DFT results

## Y5Ge2B8 (P4/mbm, tetragonal)
r2SCAN meta-GGA results
B 2p orbital occupancy per atom: 2.4
occupied B 2p band centre relative to E_F: -4.70 eV

## Pd2Si (P4/nmm), (111) surface, ending in Si over Pd
r2SCAN meta-GGA results
work function φ: 5.02 eV
measured: Pd2Si (P-62m): work function 5.1 eV (approximate mid-value of reported values)